{"compound": "Sc4GeN2S", "space_group": "P-6m2, no. 187", "method": "r²SCAN", "magnitude of the N quadrupole coupling constant [MHz]": 0.071, "highest nuclear quadrupole resonance frequency of nitrogen [MHz]": 0.053, "principal component of the electric field gradient at the sulfur site [×10²¹ V/m²]": 3.54, "ηQ(S)": 0.00, "magnitude of the S quadrupole coupling constant [MHz]": 5.95, "highest nuclear quadrupole resonance frequency of sulfur [MHz]": 2.97}
{"compound": "Ruddlesden-Popper strontium orthotitanate", "space_group": "I4/mmm, no. 139", "method": "r²SCAN", "calculated density [g cm⁻³]": 5.01, "decomposition energy (negative if stable) [meV/atom]": -11, "energy of cohesion [eV/atom]": 6.15, "experiment": "density 4.7 g/cm³"}
{"compound": "SrCdAsI", "space_group": "R-3m", "method": "LDA", "calculated lowest direct bandgap [eV]": 0.546}
{"compound": "MgHg2S3", "space_group": "Cmc2_1, no. 36", "method": "r²SCAN+SOC", "remark": "The undoped crystal's own electrons and holes change the coefficient by 10 μV/K or more up to 10¹⁸ per cm³ at 900 K, and the second set's often at heavier doping and lower temperature too. Those values hang on the gap, and on giving electrons and holes the same relaxation time. r2SCAN usually makes a gap too narrow. HSE06 gives these bands a gap of 1.74 eV", "equilibrium electron-hole pair density of the undoped crystal at 600 K [per cm³]": 4.2e+14, "equilibrium electron-hole pair density of the undoped crystal at 900 K [per cm³]": 3.6e+16}
{"compound": "InSn4As5", "space_group": "R3m, no. 160", "method": "r²SCAN+rVV10", "electron effective mass in the ab plane [m0]": 0.11, "me*[001] [m0]": 0.22}
{"compound": "Ba3Sr3InGa2", "space_group": "P-62m, no. 189", "method": "r²SCAN", "principal component of the electric field gradient at the barium site [×10²¹ V/m²]": 6.09, "ηQ(Ba)": 0.09, "magnitude of the Ba quadrupole coupling constant [MHz]": 34.8, "highest nuclear quadrupole resonance frequency of barium [MHz]": 17.4, "principal component of the electric field gradient at the strontium site [×10²¹ V/m²]": 2.16, "ηQ(Sr)": 0.57}
{"compound": "Mn2Fe", "space_group": "P-62m, no. 189", "method": "r²SCAN", "real part of the dielectric function at 633 nm": -3.4, "Im(ε) at 633 nm": 24}
{"compound": "Ba4NiRhZn2", "space_group": "P-6m2", "system": "(0001) surface, ending in Ba over NiZn", "method": "r²SCAN+rVV10", "WF [eV]": 2.5}